Ga3AlN4 [Pm], interstitial H, in the growth that favours it most
functional: r2SCAN with HSE06 band edges
charge-state +1 formation energy (E_F at the VB maximum): 0.18 eV
charge-state -1 formation energy (E_F at the VB maximum): 5.92 eV

orthorhombic ZnRuCa [Imma]
functional: DFT (r2SCAN)
average volume per atom: 18.0 Å³/atom

CdHg3S2Te2 [R3m], (11-20) surface, 6.6 Å film
functional: DFT (r2SCAN)
surface energy per unit area: 0.19 J/m²

orthorhombic IrRhNiTa [Pmmm]
functional: DFT (r2SCAN)
ε″ (interband, 3 eV): 28
ε″ (interband, 5 eV): 10

NaYV2O6 [Pmn21]
functional: DFT (r2SCAN)
remark: the magnetic order is undecided
total magnetic moment per atom: 0.20 Bohr magnetons per atom

monoclinic ordered HfSi0.25Ge0.75 [Pm]
functional: WC
electronic density of states near the Fermi level (within about 0.4 eV): 0.267 states/eV per atom

Ca7RuN6 [Pbcn]
functional: r2SCAN shifted to the HSE06 gap
computed energy difference ΔE (absorption onset minus band gap): 0.03 eV
photon energy hν at the 10 per micron onset of direct absorption: 1.31 eV
optical absorption coefficient for vertical transitions at a wavelength of 589 nm: 19 per μm
ideal solar cell efficiency for a 0.5 μm thick absorber with direct absorption only: 32.1 %

orthorhombic Al4NP2Sb [Amm2], Pm ordering, 62% unlike pairs
functional: PET-OMAD-S (machine-learned potential)
relative energy taking the Pm atomic ordering with 46% unlike-species pairs as zero: 25.57 meV/atom

tetragonal Ba5O4 [I4/m]
functional: r2SCAN+rVV10
ω_p: 2.90 eV
√⟨v_F²⟩: 4.92 ×10⁵ m/s
resistivity–mean free path product (ρλ): 29.6 ×10⁻¹⁶ Ω m²
lowest free-carrier plasma energy: 2.10 eV
maximum Drude plasma frequency: 4.04 eV
ρλ product along the best axis: 16.1 ×10⁻¹⁶ Ω m²

Sc2Te3 [R-3m]
functional: r2SCAN+rVV10
electron occupation of the 3d subshell per scandium atom: 1.7
DOS-weighted average of E − E_VBM over occupied Sc 3d states: -2.24 eV
electron occupation of the 5s subshell per tellurium atom: 1.8
DOS-weighted average of E − E_VBM over occupied Te 5s states: -10.76 eV
electron occupation of the 5p subshell per tellurium atom: 4.6
DOS-weighted average of E − E_VBM over occupied Te 5p states: -2.36 eV

cubic SnZr3(111) surface [Pm-3m], 7.6 Å slab
functional: r2SCAN+SOC
electronic density of states near the Fermi level (within about 0.2 eV): 1.315 states/eV per atom

monoclinic Ba2GaO7H7 [C2/c]
functional: DFT (r2SCAN)
electric field gradient V_zz at Ba: 3.96 ×10²¹ V/m²
asymmetry parameter of the electric field gradient at Ba: 0.24
magnitude of e²qQ/h at the Ba site: 22.6 MHz
frequency of the uppermost Ba NQR line: 11.4 MHz
electric field gradient V_zz at Ga: -6.88 ×10²¹ V/m²
asymmetry parameter of the electric field gradient at Ga: 0.84

rhombohedral AuCoSe2 [R-3m], electron carriers
functional: r2SCAN with spin–orbit coupling
remark: The undoped crystal's own electrons and holes change the coefficient by 10 μV/K or more up to 10²⁰ per cm³ at 300 K, up to 10²⁰ at 600 K and up to 10²¹ at 900 K, and the second set's often at heavier doping and lower temperature too. Those values hang on the overlap, and on giving electrons and holes the same relaxation time. r2SCAN can close a real gap. HSE06 gives these bands a gap of 0.36 eV
Seebeck coefficient S at T = 600 K and doping concentration 1e+18 cm⁻³: -87 μV K⁻¹
Seebeck coefficient S at T = 600 K and doping concentration 1e+19 cm⁻³: -89 μV K⁻¹
Seebeck coefficient S at T = 600 K and doping concentration 1e+20 cm⁻³: -104 μV K⁻¹
Seebeck coefficient S at T = 600 K and doping concentration 1e+21 cm⁻³: -96 μV K⁻¹

KScO2 [R-3m], F on O's site, in the growth that favours it most
functional: r2SCAN with HSE06 band edges
remark: further charges may be stable
formation energy (E_F = E_g/2): -0.24 eV

amorphous Zr–Hf–O–N (23.1 at.% Zr, 14.2 at.% Hf, 38.9 at.% O and 23.8 at.% N)
functional: r2SCAN+rVV10
remark: a learned potential made the glass
⟨Z*⟩ of Hf: 4.93 e
⟨Z*⟩ of N: -3.35 e
⟨Z*⟩ of O: -2.76 e
⟨Z*⟩ of Zr: 5.09 e

orthorhombic NiFe3 [Cmmm]
functional: r2SCAN+DMFT at 600 K with a fixed double counting
magnetic-ion PDOS normalized to the total DOS at the poorer DMFT gap edge (0 when the gap is absent or determined by a wide band): 0.00 %